orthorhombic Ga4Zr3 (Immm, no. 71), ε_biax = -1% in the (001) plane / MACE-MPA-0 (machine-learned potential) / volume 18.6 Å3/atom
tetragonal Cr2SrP2 (I4/mmm, no. 139) / r2SCAN meta-GGA / Cr 3d electron count per atom (filled states) 5.1 / chromium 3d band centre (filled states only, Fermi level at zero) -2.15 eV / P 3p electron count per atom (filled states) 4.2 / phosphorus 3p band centre (filled states only, Fermi level at zero) -3.53 eV